Task: estimate the r2SCAN result for YWN3 (Cmcm) (at 600 kelvin).
Answer: κph ∥ a 12 W/m·K, lattice thermal conductivity along the b axis 3.4 W/m·K and c-axis phonon thermal conductivity kph 7.0 W/m·K